Calculations on CaGa2As2 in R-3m with PBEsol yield a S(298.15 K) of 173.30 J/(mol K).
With r2SCAN, we obtain for CoZn3 in I4/mmm a formation energy relative to the convex hull of 39 meV per atom, a crystal binding energy relative to isolated atoms of 2.31 eV per atom, an electronic density of states at the Fermi level N(E_F) of 0.14 per eV per atom, an unenhanced Sommerfeld coefficient γ of 1.28 mJ/(mol K²) and a density of 8.37 g/cc.
With PBEsol+DMFT, we obtain for Zr4RuAlN2 in P-6m2 an electronic specific-heat coefficient γ of 9.832 mJ/(mol K²).
Calculations on Ba2SrMnO6 in Fm-3m with PBEsol+DMFT yield an electronic specific-heat coefficient γ of 45.76 mJ/(mol K²).
With PBEsol+DMFT, we obtain for infinite-layer LaNiO2 ((001)-plane biaxial strain: -0.8%) an electronic specific-heat coefficient γ of 20.980 mJ/(mol K²).
Calculations on the (1 1 0) face of Zr2PdAl in P4/mmm (4.2 Å thick film) with PBEsol+DMFT yield an electronic specific-heat coefficient γ of 13.748 mJ/(mol K²).
Calculations on RuCuAl3 in I4mm with PBEsol+DMFT yield an electronic specific-heat coefficient γ of 3.115 mJ/(mol K²).
With r²SCAN+U, we obtain for K2BaV3F12 in C2/m a formation energy relative to the convex hull of 33 meV per atom, an electronic density of states at the Fermi level N(E_F) of 0.18 per eV per atom, an unenhanced Sommerfeld coefficient γ of 7.6 mJ/(mol K²) and a density of 3.41 g/cc.
With r2SCAN, we obtain for Ca3Pt2Zn3 in Pnma a formation energy relative to the convex hull of 6 meV per atom, a crystal binding energy relative to isolated atoms of 3.47 eV per atom, an electronic density of states at the Fermi level N(E_F) of 0.39 per eV per atom, an unenhanced Sommerfeld coefficient γ of 7.36 mJ/(mol K²), a density of 6.77 g/cc and a formation energy per atom including spin-orbit coupling of -0.700 eV per atom.
Calculations on KNiMnS3 in P2_1/m with r2SCAN yield a formation energy relative to the convex hull of 64 meV per atom, a crystal binding energy relative to isolated atoms of 3.84 eV per atom, an electronic density of states at the Fermi level N(E_F) of 0.21 per eV per atom, an unenhanced Sommerfeld coefficient γ of 3.00 mJ/(mol K²) and a density of 3.18 g/cc.
Calculations on Mg6AuSn in P4/mmm with r2SCAN yield a formation energy relative to the convex hull of 82 meV per atom, a crystal binding energy relative to isolated atoms of 2.35 eV per atom, an electronic density of states at the Fermi level N(E_F) of 0.32 per eV per atom, an unenhanced Sommerfeld coefficient γ of 6.08 mJ/(mol K²), a density of 4.68 g/cc and a formation energy per atom including spin-orbit coupling of -0.238 eV per atom.
With r2SCAN, we obtain for ErCuS2 in Pnma an isochoric heat capacity C_V at T = 50 K of 32.0 J/(mol K), an isochoric heat capacity C_V at T = 100 K of 60.4 J/(mol K), an isochoric heat capacity C_V at T = 200 K of 85.2 J/(mol K), an isochoric heat capacity C_V at T = 298 K of 92.4 J/(mol K), an isochoric heat capacity C_V at T = 600 K of 98.0 J/(mol K) and an isochoric heat capacity C_V at T = 1000 K of 99.2 J/(mol K).
Calculations on Ag3In with Sb on 1 of 5 In sites with r2SCAN yield a (V_compound − V_elements)/V_elements of -6.16 %, a formation energy (E_form) of -0.0174 eV/atom and a decomposition energy (compound minus competing phases) of 0.035 eV/atom.
Calculations on ordered Ba0.5Ca0.5Pt4B in P6/mmm with r2SCAN yield a formation energy relative to the convex hull of 0.0 meV per atom, a crystal binding energy relative to isolated atoms of 5.88 eV per atom, an electronic density of states at the Fermi level N(E_F) of 0.43 per eV per atom, an unenhanced Sommerfeld coefficient γ of 6.12 mJ/(mol K²), a density of 14.55 g/cc and a formation energy per atom including spin-orbit coupling of -0.688 eV per atom.
Calculations on Co3Ru in P-6m2 with r2SCAN yield a gravimetric heat capacity (T = 300 K) of 0.356 J g⁻¹ K⁻¹ and a molar electronic heat capacity C_e of 2.4 J/(mol K).
Calculations on BaCuAlGe2 in I-4m2 with r2SCAN yield a formation energy relative to the convex hull of 90 meV per atom, a crystal binding energy relative to isolated atoms of 3.84 eV per atom, an electronic density of states at the Fermi level N(E_F) of 0.21 per eV per atom, an unenhanced Sommerfeld coefficient γ of 2.50 mJ/(mol K²) and a density of 5.89 g/cc.
Calculations on BaAg2Se2 in I4/mmm with PET-OMAD-S (machine-learned potential) yield a frequency of the lowest Γ-point optical mode (negative values denote imaginary frequencies) of 54.69 cm⁻¹, a coefficient of linear expansion at 300 K averaged over the three principal axes of 29.16 ppm/K, an in-plane (⊥ c) coefficient of linear thermal expansion at 300 K of 27.33 ppm/K, a c-axis coefficient of thermal expansion (CTE) at 300 K of 32.82 ppm/K, a Grüneisen coefficient at a temperature of 300 K of 2.745 and an isobaric heat capacity at 300 K of 131.25 J/(mol K).
Calculations on Ba3SrSb2O9 in P-1 with r2SCAN yield an entropy of lattice vibrations at 50 K of 51 J/(mol K), an entropy of lattice vibrations at 100 K of 135 J/(mol K), an entropy of lattice vibrations at 200 K of 282 J/(mol K), an entropy of lattice vibrations at 298 K of 394 J/(mol K), an entropy of lattice vibrations at 600 K of 627 J/(mol K) and an entropy of lattice vibrations at 1000 K of 812 J/(mol K).
With r2SCAN, we obtain for Ta2FePt in P4/mmm a formation energy relative to the convex hull of 111 meV per atom, a crystal binding energy relative to isolated atoms of 6.86 eV per atom, an electronic density of states at the Fermi level N(E_F) of 0.54 per eV per atom, an unenhanced Sommerfeld coefficient γ of 5.12 mJ/(mol K²), a density of 16.65 g/cc and a formation energy per atom including spin-orbit coupling of -0.292 eV per atom.
With r²SCAN+rVV10, we obtain for amorphous B73N27 at 2.450 g/cm³ (remark: a learned potential made the glass) a S_vib(300 K) of 0.830 k_B per atom and a zero-point vibrational energy of 132 meV per atom.
Calculations on Ba2GaTaO6 in Fm-3m with r2SCAN yield an entropy of lattice vibrations at 50 K of 14 J/(mol K), an entropy of lattice vibrations at 100 K of 57 J/(mol K), an entropy of lattice vibrations at 200 K of 148 J/(mol K), an entropy of lattice vibrations at 298 K of 223 J/(mol K), an entropy of lattice vibrations at 600 K of 378 J/(mol K) and an entropy of lattice vibrations at 1000 K of 500 J/(mol K).
With r2SCAN, we obtain for CuGa2AsSe2 in I-4m2 an isochoric heat capacity C_V at T = 50 K of 46.8 J/(mol K), an isochoric heat capacity C_V at T = 100 K of 95.4 J/(mol K), an isochoric heat capacity C_V at T = 200 K of 131.4 J/(mol K), an isochoric heat capacity C_V at T = 298 K of 141.0 J/(mol K), an isochoric heat capacity C_V at T = 600 K of 147.6 J/(mol K) and an isochoric heat capacity C_V at T = 1000 K of 148.8 J/(mol K).
Calculations on amorphous Si68Y20Al12 oxynitride with 60% N with r²SCAN+rVV10 (remark: a learned potential made the glass) yield a S_vib(300 K) of 1.60 k_B per atom and a zero-point vibrational energy of 98.6 meV per atom.
Calculations on La2MgNi4Ga3 in P-4m2 with r2SCAN yield a formation energy relative to the convex hull of 52 meV per atom, a crystal binding energy relative to isolated atoms of 4.14 eV per atom, an electronic density of states at the Fermi level N(E_F) of 0.72 per eV per atom, an unenhanced Sommerfeld coefficient γ of 17.0 mJ/(mol K²) and a density of 6.95 g/cc.
Calculations on EuIr3Ge7 in R-3c with r2SCAN yield a formation energy relative to the convex hull of 0.0 meV per atom, a crystal binding energy relative to isolated atoms of 5.06 eV per atom, an electronic density of states at the Fermi level N(E_F) of 0.33 per eV per atom, an unenhanced Sommerfeld coefficient γ of 8.5 mJ/(mol K²), a density of 10.93 g/cc and a formation energy per atom including spin-orbit coupling of -0.438 eV per atom.
With PBEsol+DMFT, we obtain for RuCo2NiPtAl5 in Amm2 an electronic specific-heat coefficient γ of 16.42 mJ/(mol K²).
Calculations on MoCoNi3 in Cm with PBEsol+DMFT yield an electronic specific-heat coefficient γ of 19.195 mJ/(mol K²).
With PBEsol+DMFT, we obtain for MoOBr2 in C2/m (at 2 gigapascals) an electronic specific-heat coefficient γ of 4.872 mJ/(mol K²).
Calculations on MnPtSbO6 in C2/c with r²SCAN+U yield an isochoric heat capacity C_V at T = 50 K of 18.9 J/(mol K), an isochoric heat capacity C_V at T = 100 K of 57.6 J/(mol K), an isochoric heat capacity C_V at T = 200 K of 124.2 J/(mol K), an isochoric heat capacity C_V at T = 298 K of 163.8 J/(mol K), an isochoric heat capacity C_V at T = 600 K of 206.1 J/(mol K) and an isochoric heat capacity C_V at T = 1000 K of 216.9 J/(mol K).
With r2SCAN, we obtain for Nb2Cr3Mn in P6_3/mmc a formation energy relative to the convex hull of 134 meV per atom, a crystal binding energy relative to isolated atoms of 4.30 eV per atom, an electronic density of states at the Fermi level N(E_F) of 0.79 per eV per atom, an unenhanced Sommerfeld coefficient γ of 11.16 mJ/(mol K²) and a density of 7.85 g/cc.
With r2SCAN, we obtain for Rh2MnSi in P4/mmm a formation energy relative to the convex hull of 0.0 meV per atom, a crystal binding energy relative to isolated atoms of 5.44 eV per atom, an electronic density of states at the Fermi level N(E_F) of 0.19 per eV per atom, an unenhanced Sommerfeld coefficient γ of 1.80 mJ/(mol K²) and a density of 8.99 g/cc.
With r2SCAN, we obtain for La3Rh2Ga3 in P-62m a formation energy relative to the convex hull of 139 meV per atom, a crystal binding energy relative to isolated atoms of 4.60 eV per atom, an electronic density of states at the Fermi level N(E_F) of 0.82 per eV per atom, an unenhanced Sommerfeld coefficient γ of 15.44 mJ/(mol K²) and a density of 6.96 g/cc.